First-principles data

BaBiHf7O16 (space group P1)
functional: r²SCAN
total magnetic moment: 1.0 μB/formula unit

hohmannite (Fe2O(SO4)2·8H2O)
functional: r2SCAN+U+rVV10
magnetic moment: 0.00 μB per formula unit

As2Zr3 (space group Pnma)
functional: r²SCAN
net magnetic moment: 0.00 μB per formula unit

Sr2AsF (space group R-3m)
functional: r²SCAN
net magnetic moment: 0.00 μB per formula unit

CrGeWO6 (space group P42nm)
functional: r2SCAN+U
magnetic moment: 0.00 μB/formula unit

rock-salt PbTe
functional: r2SCAN+rVV10
net magnetic moment: 0.00 μB/formula unit

NaVSe2 (space group R-3m)
functional: r²SCAN
magnetic moment: 2.0 μB/formula unit

Bi2O2S (space group R-3)
functional: r2SCAN+D4
total spin moment: 0.00 μB per formula unit

CrO2Pt (space group C2/m)
functional: WC
total spin moment: 0.00 μB per formula unit

NiRh (space group C2/m)
functional: r²SCAN
total spin moment: 1.67 μB per formula unit

Al2As2CaO7 (space group R32)
functional: HSE
net magnetic moment per formula unit: 0.00 μB

ScAlZrSe5 (space group P21/m)
functional: r2SCAN+rVV10
net magnetic moment per formula unit: 0.00 μB

AlInTe4Zn (space group I-4)
functional: r2SCAN+rVV10
total magnetic moment per formula unit: 0.00 μB

B8Hg2Sc5 (space group Immm)
functional: r²SCAN
total magnetic moment per formula unit: 0.00 μB

α-O8V2Zn3
functional: r2SCAN+D4
net magnetic moment: 0.00 μB/formula unit

LuCoGaO4 (space group Cm)
functional: r2SCAN+rVV10
net magnetic moment per formula unit: 0.00 μB

CoNi4 (space group C2/m)
functional: GGA-PBEsol
remark: another spin order may be lower
magnetic moment per formula unit: 4.13 μB

Ca2Li3Ni (space group P6_3/mmc)
functional: GGA-PBE
total spin moment per formula unit: 0.00 μB

KGeH3 (space group Pnma)
functional: r²SCAN
magnetic moment: 0.00 μB/formula unit

AgF8W (space group P6_3mc)
functional: r2SCAN+U
total spin moment per formula unit: 0.00 μB

La3GaO6 (space group Cmc21)
functional: r²SCAN
total spin moment: 0.00 μB per formula unit

AuCeKTe3 (space group P2_1/m)
functional: r2SCAN+rVV10
total magnetic moment: 0.00 μB/formula unit

2H-Te2V
functional: r2SCAN+rVV10
remark: other calculations of this phase find no net moment
magnetic moment: 1.00 μB/formula unit

Ca2Na2O6Os (space group C2/m)
functional: r²SCAN
total spin moment: 0.00 μB/formula unit